crystal; space group; functional; result
Ba2ScNbO6; Amm2, no. 38; DFT (PBEsol); "unit cell volume 279.0 Å³; number of formula units Z 2"
BiIrTe; P213; rev-vdW-DF2; "unit cell volume 285.0 Å³; number of atoms in the cell 12"
VBO4; I-4; DFT (r2SCAN); unit cell volume (Z = 2) 167.9 Å³
MnAu; P4/mmm, no. 123; DFT (r2SCAN); "unit cell volume 32.96 Å³; number of formula units Z 1; volume per atom 16.48 Å³"
ZnTa2O6 (zinc tantalate); C2/m, no. 12; DFT (r2SCAN); unit cell volume (Z = 2) 220.0 Å³
ScLiSe2; P-3m1, no. 164; DFT (PBEsol); unit cell volume (4 atoms) 79.61 Å³
SrGa2H2; P-3m1, no. 164; PET-OMat-S (machine-learned potential); unit cell volume (Z = 1) 79.21 Å³
K2Ni3S4; Fmmm; r2SCAN+rVV10; "unit cell volume 727.6 Å³; number of formula units Z 4; volume per atom 20.21 Å³"
Mo3Rh; Immm, no. 71; hybrid DFT (HSE06); unit cell volume (Z = 2) 120.0 Å³
UWC2; Pnma, no. 62; DFT (r2SCAN); "unit cell volume 203.2 Å³; number of atoms in the cell 16"
CaIn2; P63/mmc; PET-MAD-S 1.6 (machine-learned potential); unit cell volume (6 atoms) 162.4 Å³
K2O2 (potassium peroxide); Cmce, no. 64; MS2; unit cell volume (16 atoms) 302.7 Å³